First-principles data

Sr3ZnS4 [P4/mmm, No. 123] | PET-OMat-S+D3(BJ) (machine-learned potential) | unit cell volume (Z = 1) 197.1 Å³ | volume per atom 24.64 Å³
Cu3Nb2O8 [P-1, No. 2] | r2SCAN | unit cell volume (Z = 1) 149.8 Å³
TaIr [I41/amd, No. 141] | PET-OMat-S (machine-learned potential) | unit cell volume (8 atoms) 129.7 Å³
Pt2PbGa2 [P63/mmc, No. 194] | BEEF-vdW | unit cell volume (Z = 2) 207.5 Å³
CsTlC4O4 [Cm, No. 8] | r2SCAN | unit cell volume 354.8 Å³ | number of atoms in the cell 20
BaAl4 [I4/mmm, No. 139] | PBEsol | cell volume V (Z = 2) 229.3 Å³
Mg2ZnTe3 [Cc, No. 9] | optB86b-vdW | unit cell volume 770.6 Å³ | number of atoms in the cell 24
BaCrPO6 [P312, No. 149] | r2SCAN | unit cell volume 114.9 Å³ | number of atoms in the cell 9 | volume per atom 12.77 Å³
Ni9Cu2Ag [C2/m, No. 12] | HSEsol | cell volume (24 atoms) 273.4 Å³
Na3Bi2PS6 [P-3m1, No. 164] | PBEsol | cell volume (Z = 1) 265.0 Å³ | volume per atom 22.08 Å³
Na2YLiI5Br [P1, No. 1] | PBEsol | unit cell volume 358.9 Å³ | number of atoms in the cell 10 | volume per atom 35.89 Å³
Mg3ZnBeSe5 [P1, No. 1] | r2SCANh | unit-cell volume 234.3 Å³ | number of formula units Z 1